DFT results

Formula & Symmetry & System & Theory & Result \\
\hline
Ga$_2$MnS$_4$ & I$\bar{4}$2m & - & r2SCAN & bulk modulus B 47 GPa \\
HfZrCSe & R3m & on the lattice of HfZrCS & HSE06 & density of electronic states g(E) within roughly 0.2 eV on either side of the Fermi level 0.070 states/eV per atom \\